Simulation summary

Q: What does r2SCAN give for sodium hydroxide (Cmcm)?
A: The decomposition energy ΔE_d (compound minus competing phases) is -135 meV atom⁻¹.

Task: estimate the r2SCAN result for GdYbLuO₄ (Pmc2₁).
Answer: decomposition energy ΔE_d (compound minus competing phases) 21 meV atom⁻¹

Q: What does r²SCAN+rVV10 give for BaI2 (Pmn21)?
A: The decomposition energy ΔE_d (compound minus competing phases) is 50 meV atom⁻¹.

Task: estimate the r²SCAN+rVV10 result for zinc phosphorus triselenide (P3̄1m).
Answer: decomposition energy ΔE_d (compound minus competing phases) -12 meV atom⁻¹

Task: estimate the r²SCAN+rVV10 result for RbSCN (Cm).
Answer: decomposition energy ΔE_d (compound minus competing phases) 48 meV atom⁻¹

Task: estimate the r²SCAN+rVV10 result for TiTcRuSb (P4/nmm).
Answer: decomposition energy ΔE_d (compound minus competing phases) -37 meV atom⁻¹ and density of states at the Fermi energy 0.04 per eV per atom

Task: estimate the r²SCAN+rVV10 result for MgBe₂Cl₆ (C2).
Answer: decomposition energy ΔE_d (compound minus competing phases) 48 meV atom⁻¹

Q: What does HSEsol give for NaBeSb (P6̄m2)?
A: The decomposition energy ΔE_d (compound minus competing phases) is 29 meV atom⁻¹.

Task: estimate the r²SCAN+rVV10 result for YZnSi (P6̄m2).
Answer: decomposition energy ΔE_d (compound minus competing phases) -41 meV atom⁻¹ and density of states at the Fermi energy 0.38 per eV per atom

Q: What does r²SCAN+rVV10 give for CsTcCl6 (R-3)?
A: The decomposition energy ΔE_d (compound minus competing phases) is 37 meV atom⁻¹ and the density of states at the Fermi energy is 0.42 per eV per atom.

Task: estimate the r2SCAN result for La₂Lu₃Pb₃ (P6₃/mcm).
Answer: decomposition energy ΔE_d (compound minus competing phases) 86 meV atom⁻¹ and density of states at the Fermi energy 0.47 per eV per atom

Q: What does r²SCAN+rVV10 give for NbVO₃(OH) (Cc)?
A: The decomposition energy ΔE_d (compound minus competing phases) is 54 meV atom⁻¹ and the density of states at the Fermi energy is 0.10 per eV per atom.

Task: estimate the r²SCAN+U result for lanthanum cobaltite (P1̄).
Answer: decomposition energy ΔE_d (compound minus competing phases) 5 meV atom⁻¹ and density of states at the Fermi energy 0.02 per eV per atom

Q: What does r²SCAN+rVV10 give for chromium trioxide (P1̄)?
A: The decomposition energy ΔE_d (compound minus competing phases) is 126 meV atom⁻¹.

Q: What does r2SCAN give for Ba₂Pt₄Si (R3m)?
A: The decomposition energy ΔE_d (compound minus competing phases) is -23 meV atom⁻¹.

Q: What does r²SCAN+rVV10 give for K₂NiP₂ (Cmcm)?
A: The decomposition energy ΔE_d (compound minus competing phases) is -32 meV atom⁻¹.

Q: What does r²SCAN+rVV10 give for Tl2BaCl4 (P4/mmm)?
A: The decomposition energy ΔE_d (compound minus competing phases) is 57 meV atom⁻¹.

Q: What does r²SCAN+rVV10 give for HfBeB (Pmmm)?
A: The decomposition energy ΔE_d (compound minus competing phases) is 32 meV atom⁻¹.

Q: What does HSE06 give for BaCuThPS₂ (Cmcm)?
A: The decomposition energy ΔE_d (compound minus competing phases) is 45 meV atom⁻¹.

Q: What does r2SCAN give for CaThSc2Si2 (P4/nmm)?
A: The decomposition energy ΔE_d (compound minus competing phases) is 43 meV atom⁻¹ and the density of states at the Fermi energy is 0.53 per eV per atom.

Q: What does optB86b-vdW give for Tl₃SbSe₃ (R3m)?
A: The decomposition energy ΔE_d (compound minus competing phases) is 21 meV atom⁻¹.

Q: What does r2SCAN give for KBa₂Nb₃O₁₀ (Amm2)?
A: The decomposition energy ΔE_d (compound minus competing phases) is 38 meV atom⁻¹.

Task: estimate the PBE result for Cs₃RbAu₄ (Pm3̄m).
Answer: decomposition energy ΔE_d (compound minus competing phases) 28 meV atom⁻¹

Q: What does r2SCAN give for Cs3V2O5F4 (P1)?
A: The decomposition energy ΔE_d (compound minus competing phases) is 49 meV atom⁻¹.